Simulation summary

DFT (r2SCAN) gives orthorhombic AlAsO₄ (#65) (T = 600 K) a median group velocity of heat-carrying phonons along the direction of lowest thermal conductivity of 3.4 km s⁻¹ and a median phonon scattering time for heat-carrying modes in the direction of poorest heat conduction of 4.2 ps. DFT (r2SCAN) gives monoclinic CuInMo₂O₈ (#15) (T = 600 K) a median group velocity of heat-carrying phonons along the direction of lowest thermal conductivity of 1.8 km s⁻¹ and a median phonon scattering time for heat-carrying modes in the direction of poorest heat conduction of 2.8 ps. r²SCAN+rVV10 gives hexagonal CrVS₄ (#187) (T = 600 K) a median group velocity of heat-carrying phonons along the direction of lowest thermal conductivity of 1.8 km s⁻¹ and a median phonon scattering time for heat-carrying modes in the direction of poorest heat conduction of 25 ps. r²SCAN+U+rVV10 gives CdI2-type VI₂ (#164) (T = 600 K) a median speed of the phonons responsible for heat conduction along the easiest heat-flow direction of 1.5 km s⁻¹ and a κ-weighted median phonon lifetime for transport along the most conductive direction of 9.9 ps. r²SCAN+rVV10 predicts that orthorhombic Sr₂GaSbSe₅ (#36) (T = 600 K) has a median speed of the phonons responsible for heat conduction along the easiest heat-flow direction of 1.4 km s⁻¹ and a κ-weighted median phonon lifetime for transport along the most conductive direction of 2.2 ps. r²SCAN+rVV10 predicts that hexagonal CmHBr₂ (#194) (T = 300 K) has a median speed of the phonons responsible for heat conduction along the easiest heat-flow direction of 1.8 km s⁻¹ and a κ-weighted median phonon lifetime for transport along the most conductive direction of 18 ps. DFT (r2SCAN) predicts that orthorhombic LaAuOS (#67) (T = 600 K) has a median speed of the phonons responsible for heat conduction along the easiest heat-flow direction of 1.5 km s⁻¹ and a κ-weighted median phonon lifetime for transport along the most conductive direction of 3.4 ps. DFT (r2SCAN) gives ZnMoN2 (P63/mmc) (at 300 K) a median speed of the phonons responsible for heat conduction along the easiest heat-flow direction of 3.0 km s⁻¹ and a κ-weighted median phonon lifetime for transport along the most conductive direction of 3.1 ps.